Calculated properties

- ZrLa2O5 (space group Pnma, #62): hybrid DFT (HSE06) calculated smallest direct gap 5.61 eV, calculated fundamental gap including spin–orbit effects 5.54 eV
- H2O (011) (space group C2221, #20): r²SCAN+rVV10 (remark: perhaps lowered by a distortion) specific surface energy 0.66 J/m²; vs experimental value: H2O (ice, P63/mmc): mean surface energy = 0.11 J/m² (just below melting point, approximate)
- Tl2ZrCl4I2 (space group C2/m): DFT (PBEsol) bulk modulus 13 GPa
- ScLaSe3 (space group Pnma, #62): r²SCAN+rVV10 √⟨u_a²⟩ of La at 298 K 0.110 angstrom, square root of the b-axis mean-square displacement of La at 298 K 0.078 angstrom, La c-axis RMS displacement at 298 K 0.094 angstrom, √⟨u_a²⟩ of Sc at 298 K 0.095 angstrom, square root of the b-axis mean-square displacement of Sc at 298 K 0.089 angstrom, Sc c-axis RMS displacement at 298 K 0.087 angstrom
- Zn4HfY3 (space group P4/mmm, #123): DFT (PBEsol) electron-phonon resistivity at 300 K 90.9 μΩ·cm
- Ga4Sr3Ge4 (space group C2/m, #12): DFT (r2SCAN) Sr-4d N(EF) per eV per Sr atom 0.27, Ga-4s N(EF) per eV per Ga atom 0.058, Ga-4p N(EF) per eV per Ga atom 0.19, Ge-4s N(EF) per eV per Ge atom 0.020, Ge-4p N(EF) per eV per Ge atom 0.16
- MoTeSe (space group P-6m2, #187): r²SCAN+rVV10 me* in the ab plane 0.47 mₑ
- MoNa3O3F3 (space group R3, #146): DFT (r2SCAN) phonon frequency ω of the mode with the highest Raman intensity 919 cm^-1, area % of the strongest Raman peak 34, scattering efficiency of the strongest Raman line 60 ×10⁻⁹ per cm per sr, total Raman efficiency S_tot 180 ×10⁻⁹ per cm per sr, Tr(ε∞)/3 2.44
- AlCuNi2 (space group P2/m, #10): DFT (LDA) density of states within about 0.2 eV of the Fermi energy 0.692 states/eV per atom
- RuFeMg2As2 (space group C2/m, #12): DFT (r2SCAN) iron electric field gradient (Vzz) -1.92 ×10²¹ V/m², Fe-site field-gradient asymmetry parameter 0.43, ruthenium electric field gradient (Vzz) -3.37 ×10²¹ V/m², Ru-site field-gradient asymmetry parameter 0.69, unsigned quadrupole coupling constant (QCC) of Ru 37.4 MHz, position of the highest-frequency peak in the ruthenium NQR spectrum 10.4 MHz
- ZnMn2GaO6 (space group P1): r²SCAN+U phonon contribution to the Helmholtz free energy (T = 50 K) 69 meV atom⁻¹, phonon contribution to the Helmholtz free energy (T = 100 K) 68 meV atom⁻¹, phonon contribution to the Helmholtz free energy (T = 200 K) 61 meV atom⁻¹, phonon contribution to the Helmholtz free energy (T = 298 K) 47 meV atom⁻¹, phonon contribution to the Helmholtz free energy (T = 600 K) -31 meV atom⁻¹, phonon contribution to the Helmholtz free energy (T = 1000 K) -190 meV atom⁻¹
- PtPd3Mn2 (space group Cmmm, #65): DFT (r2SCAN) ε2^inter(3 eV) 15, ε2^inter(5 eV) 5.5